Calculated properties

At the MACE-MPA-0 (machine-learned potential) level, low cristobalite (silica) shows a unit cell volume (Z = 4) of 186.1 Å³.